Calculated properties

Formula, Symmetry, Functional, Result
Er2RhSi3, P6_3/mmc, r2SCAN, dNN(Si–Si) 2.34 Å; closest Rh–Si contact distance 2.35 Å; closest Er–Rh contact distance 2.98 Å; closest Er–Si contact distance 3.00 Å
K4ZnCl6, R-3c, r2SCAN+rVV10, closest Zn–Cl contact distance 2.50 Å; closest K–Cl contact distance 3.02 Å
K2Pr4O2Cl9, P21/m, r2SCAN+rVV10, closest Pr–O contact distance 2.33 Å; closest Pr–Cl contact distance 2.87 Å; closest K–Cl contact distance 2.98 Å
AgCoScCl6, P-31c, r2SCAN+U, closest Co–Cl contact distance 2.46 Å; closest Sc–Cl contact distance 2.49 Å; closest Ag–Cl contact distance 2.76 Å
Cs4Pb3F10, I4/mmm, r2SCAN, closest Pb–F contact distance 2.39 Å; closest Cs–F contact distance 2.86 Å
RbCaHgBr5, C2/c, r2SCAN+rVV10, closest Hg–Br contact distance 2.62 Å; closest Ca–Br contact distance 2.78 Å; closest Rb–Br contact distance 3.37 Å
V3O4F2, P1, r2SCAN+U, closest V–O contact distance 1.80 Å; closest V–F contact distance 2.02 Å
ZrCuAu, P-6m2, r2SCAN, closest Cu–Au contact distance 2.59 Å; dNN(Zr–Zr) 2.92 Å
EuIrGa2, Cmcm, r2SCAN, closest Ir–Ga contact distance 2.57 Å; closest Eu–Ir contact distance 2.96 Å
TaFeRhPt, Pmmm, r2SCAN, closest Fe–Pt contact distance 2.70 Å; closest Ta–Rh contact distance 2.70 Å
GaAlBi2, I-42d, r2SCAN+rVV10, closest Ga–Bi contact distance 2.74 Å; closest Al–Bi contact distance 2.75 Å
RbPuO3(SeO3), P1, r2SCAN+U, closest Se–O contact distance 1.70 Å; closest Pu–O contact distance 1.78 Å; closest Rb–O contact distance 2.85 Å